First-principles data

Crystal  Symmetry  Theory  Result
Hf2MoIr  P4/mmm  DFT (r2SCAN)  volume of the unit cell (4 atoms) 70.72 Å³
Y2Sn2Te  Amm2  DFT (r2SCAN)  volume of the unit cell 562.2 Å³; number of atoms in the cell 20; volume per atom 28.11 Å³
CaHo3Ni4B16  I-4m2  DFT-PBEsol  volume of the unit cell (Z = 2) 469.9 Å³
Ga2Al2TeSe5  P1  hybrid DFT (HSE06)  volume of the unit cell 270.4 Å³; number of formula units Z 1; volume per atom 27.04 Å³